r2SCAN gives Pd6BiSb (Pmma) a calculated energy band gap of 0.00 eV.

r2SCAN gives Sc2ZnC (P63/mmc) a calculated energy band gap of 0.00 eV.

HISS predicts that Sc₂In₂AlN₅ (scandium indium aluminum nitride) (R3m) (cell parameters taken from Sc₂Ga₂AlN₅) has a calculated energy band gap of 3.70 eV.

r2SCAN gives the Sc-Rh-Ag compound Sc₅RhAg₄ (P4/mmm) a calculated energy band gap of 0.00 eV.

M06-2X gives BaGaInS₄ (barium gallium indium sulfide) (P4/nbm) a calculated energy band gap of 6.16 eV.

r2SCAN predicts that ScAlO₃ (scandium aluminum oxide) (Pmc2₁) has a calculated energy band gap of 4.15 eV.

r2SCAN+rVV10 gives PrSmBr5 (P21/m) (remark: 4f levels left out) a calculated energy band gap of 0.57 eV.

HSE06 gives Heusler Cu2TiIn (Fm-3m) a calculated energy band gap of 0.00 eV.

LDA gives TiZrN2 (C2/m) (on the lattice of HfZrN2) a calculated energy band gap of 0.00 eV.

HSE06 predicts that K₃Ce₂HfSe₆ (potassium cerium hafnium selenide) (C2/m) has a calculated energy band gap of 0.00 eV.

HSE06 predicts that SrAl₂Ge₂ (strontium aluminum germanide) (P3̄m1) has a calculated energy band gap of 0.00 eV.

Experiment gives unstrained In2Te3 (F-43m) a band gap of 1.2 eV. rVV10 predicts that Bi2Te3-type In₂Te₃ (+4.5% uniaxial deformation along [112̄0]) has a calculated energy band gap of 0.00 eV.

r2SCAN predicts that Sc2Zn17 (R-3m) has a calculated energy band gap of 0.00 eV.

M05 gives CaBr₂ (calcium bromide) (R3̄m) a calculated energy band gap of 6.90 eV.

DD-RSH-CAM+SOC gives Sn2PbSiO8 (Cmmm) a calculated energy band gap of 3.18 eV.

LDA predicts that PdCrO₄ (palladium chromium oxide) (Cmmm) (120° spiral magnetic order) has a calculated energy band gap of 0.00 eV.

HSE06 gives KTlO₂ (potassium thallium oxide) (R3̄m) a calculated energy band gap of 2.11 eV.

HSE06 predicts that Ca₃BiP (calcium bismuth phosphide) (C2/c) has a calculated energy band gap of 1.42 eV.

HSE06 predicts that the Mg-Au-Bi compound Mg₄AuBi (Pmc2₁) has a calculated energy band gap of 0.00 eV.

HSE06 gives BaSrMgAs₂ (barium strontium magnesium arsenide) (Cmc2₁) (pressurized to 2 GPa) a calculated energy band gap of 1.44 eV.

HSE06 gives C₈H₁₀Br₃NO₈Pb (P1̄) a calculated energy band gap of 3.88 eV.

HSE06 gives the Li-Ti-Rh-Pb compound LiTiRhPb (F4̄3m) (cell parameters taken from LiZrRhPb) a calculated energy band gap of 1.27 eV.

rVV10 predicts that C₁₂H₁₀Br₂ZnN₂O₄ (P1̄) (cell parameters taken from C₁₂H₁₀Cl₂ZnN₂O₄) has a calculated energy band gap of 1.59 eV.

HSEsol predicts that the Ti-Nb-Mo-Cu compound TiNbMoCu (F4̄3m) has a calculated energy band gap of 0.00 eV.